DFT results

Calculations on xenotime-type HoAsO4 with SevenNet-l3i5 (machine-learned potential) yield a volume of the conventional unit cell (24 atoms) of 321.9 Å³ and a volume per atom of 13.41 Å³.
With PBE, we obtain for rock-salt NaBr a volume of the conventional unit cell (Z = 4) of 220.5 Å³ and a volume per atom of 27.56 Å³.
Calculations on AgHg2NbF6 (P-31m) with vdW-DF3-opt2 yield a volume of the conventional unit cell (Z = 1) of 162.1 Å³ and a volume per atom of 16.21 Å³.
With PET-MAD-S 1.6 (machine-learned potential), we obtain for CaCd3Zn2N2As2 (Pm) a volume of the conventional unit cell (10 atoms) of 180.2 Å³.
Calculations on SnVCl4 (I212121) with PBE+U yield a volume of the conventional unit cell (24 atoms) of 733.2 Å³ and a volume per atom of 30.55 Å³.
With r2SCAN+rVV10, we obtain for CaGe2O5 (P-1) a volume of the conventional unit cell (16 atoms) of 179.7 Å³.
Calculations on LaCuO2 (Pa-3) with r2SCAN yield a volume of the conventional unit cell of 237.8 Å³ and a number of formula units Z of 4.
Calculations on CrTiO4 (Cc) with HSE06 yield a volume of the conventional unit cell (Z = 8) of 465.1 Å³.
With PBEsol, we obtain for AgIn2Bi (R3m) a volume of the conventional unit cell (hexagonal axes) of 313.8 Å³ and a number of formula units Z of 3.
Calculations on MgTiN2 (P2/c) with r2SCAN yield a volume of the conventional unit cell of 78.32 Å³, a number of atoms in the cell of 8 and a volume per atom of 9.790 Å³.
With r2SCAN+rVV10, we obtain for Tl2ZnCl2F2 (C2/m) a volume of the conventional unit cell of 297.4 Å³ and a number of atoms in the cell of 14.
With PBEsol, we obtain for Y2PtTe (R-3m) a volume of the conventional unit cell (hexagonal axes) of 313.0 Å³ and a number of formula units Z of 3.